Formula, Symmetry, System, Method, Remark, Result
ordered In0.5Al0.5BP2, "Pmm2, No. 25", -, PBEsol, -, ΔH_f -0.09 eV atom⁻¹
Na2Li2SnO4 (sodium lithium tin oxide), "C2/m, No. 12", -, PBEsol, doubtful, directionally averaged hole effective mass (harmonic mean) 1.641 m₀
Nb1 S2 Se2 Sn1, "P-3m1, No. 164", -, rVV10, -, ΔH_f -0.62 eV atom⁻¹
SrMg2P2 (strontium magnesium phosphide), "P-3m1, No. 164", temperature: 300, r2SCAN, -, "LTC in the direction of easiest heat flow at 300 K from the phonon Boltzmann equation at the r2SCAN level 8.07 W/(m·K); directionally averaged lattice thermal conductivity κ_l at 300 K for a monoisotopic composition (Peierls–Boltzmann equation, r2SCAN) 7.61 W/(m·K); four-phonon scattering fraction for heat-carrying modes at 300 K from the Boltzmann transport equation with r2SCAN 3.8 %; r2SCAN BTE mean free path Λ_50 at 50% thermal conductivity accumulation at 300 K 51.0 nm; κ_ph,a (300 K, r2SCAN BTE) 8.07 W/(m·K); κ_L along b at 300 K (r2SCAN, phonon BTE) 8.07 W/(m·K)"